Calculated properties

Compound & Space group & Functional & Result \\
\hline
Sc₂Rh₄ZnAl & P4/mmm & r²SCAN & volume of the unit cell (8 atoms) 118.3 Å³; volume per atom 14.78 Å³ \\
alpha-cristobalite SiO₂ & P4₁2₁2 & r²SCAN & volume of the unit cell (12 atoms) 172.1 Å³; volume per atom 14.34 Å³ \\
SnPtS₂Se₂ & P2/m & rev-vdW-DF2 & volume of the unit cell 135.9 Å³; number of atoms in the cell 6 \\
BiThNSe₂ & P4/nmm & r2SCAN+rVV10 & volume of the unit cell (Z = 2) 247.7 Å³ \\
Hf₃PbC₂ & P6₃/mmc & r²SCAN & volume of the unit cell 192.2 Å³; number of atoms in the cell 12; volume per atom 16.01 Å³ \\
Cr₄ZnSiC₂ & P6̄m2 & PET-OMAD-S (machine-learned potential) & volume of the unit cell 83.87 Å³; number of atoms in the cell 8 \\
BaAg₂F₁₂ & P4̄m2 & HSE06+D3 & volume of the unit cell 259.7 Å³; number of atoms in the cell 15; volume per atom 17.32 Å³ \\
SrTi₄O₈ & P1̄ & r2SCAN+U & volume of the unit cell (13 atoms) 186.3 Å³ \\
ordered Ba₀.₂Ca₀.₈O & I4/m & r²SCAN & volume of the unit cell (20 atoms) 307.2 Å³; volume per atom 15.36 Å³ \\
Y₂CoGe₃ & Cm & PET-OMat-S (machine-learned potential) & volume of the unit cell (12 atoms) 231.9 Å³ \\
TiCoCuAl & Pmm2 & r²SCAN & volume of the unit cell (4 atoms) 51.85 Å³ \\
TiTaMo4 & Cmmm & r²SCAN & volume of the unit cell 191.9 Å³; number of atoms in the cell 12 \\
V₂RhNi & P4/mmm & GGA-PBEsol & volume of the unit cell 49.61 Å³; number of formula units Z 1 \\
Hg3Zn2Se5 & R3m & DFT-LDA & volume of the unit cell (hexagonal axes) 766.0 Å³; number of atoms in the cell 30 \\
YCuSn & P3m1 & r²SCAN & volume of the unit cell 195.1 Å³; number of formula units Z 3 \\
ordered In₀.₂Ga₀.₈P₀.₄As₀.₆ & Imm2 & PET-OMat-S (machine-learned potential) & volume of the unit cell (20 atoms) 473.6 Å³; volume per atom 23.68 Å³ \\
altaite (PbTe) & - & LAK & volume of the unit cell (8 atoms) 300.1 Å³ \\
CsCd₄AsS₃ & P3m1 & r2SCAN+rVV10 & volume of the unit cell (9 atoms) 245.5 Å³ \\
Ca₃Au₂AgAl₃ & P6̄2m & SG4 & volume of the unit cell (Z = 1) 189.7 Å³ \\
pyrite-type SiAs₂ & Pa3̄ & vdW-DF2 & volume of the unit cell (Z = 4) 260.5 Å³ \\
NdBrCl₂ & P2₁/m & r2SCAN+rVV10 & volume of the unit cell (8 atoms) 211.8 Å³ \\
Ra₂CoNi₄Ge₄ & C2/m & r²SCAN & volume of the unit cell (Z = 2) 443.3 Å³ \\
K₂VBr₄ & Pbam & GGA-PBE & volume of the unit cell (Z = 2) 454.3 Å³ \\
ScMgGaSn & Pmmm & r²SCAN & volume of the unit cell 81.04 Å³; number of atoms in the cell 4 \\
cubic AlAs & - & DFT-LDA & volume of the unit cell (Z = 4) 181.1 Å³ \\
Ba₂ZrTaO₆ & Fm3̄m & DFT-LDA & volume of the unit cell 547.4 Å³; number of formula units Z 4 \\
rhombohedral BaTiO3 & R3m & optB86b-vdW & volume of the unit cell (hexagonal axes, 15 atoms) 193.7 Å³; volume per atom 12.91 Å³ \\
InGaSe₃ & P6₃/mmc & MACE-MPA-0 (machine-learned potential) & volume of the unit cell 255.9 Å³; number of atoms in the cell 10 \\
Ta₅Mo & Cmmm & GGA-PBEsol & volume of the unit cell 206.2 Å³; number of formula units Z 2 \\
CaF2 & Fm-3m & GGA-PBE & volume of the unit cell 167.1 Å³; number of formula units Z 4; volume per atom 13.93 Å³ \\
OsNi₄ & Immm & vdW-DF2 & volume of the unit cell (10 atoms) 125.1 Å³ \\
Hf₂SnTiO₈ & Cmm2 & GGA-PBEsol & volume of the unit cell 284.9 Å³; number of atoms in the cell 24 \\